DFT results

crystal & space group & functional & result & experiment \\
\hline
wurtzite aluminum antimonide (AlSb) & - & PET-OMAD-S (machine-learned potential) & entropy at 298.15 K 67.34 J/(mol K) & AlSb (F-43m): standard entropy 15.36 cal/(mol K) (298 K) \\
hexagonal NaMg₅ & No. 189 & PET-OMAD-S (machine-learned potential) & coefficient of linear expansion at 300 K averaged over the three principal axes 25.58 10⁻⁶/K; heat-capacity-weighted average of the mode Grüneisen parameters at 300 K 1.332; heat capacity at constant pressure (300 K) 146.46 J/(mol K); entropy at 298.15 K 199.86 J/(mol K) & - \\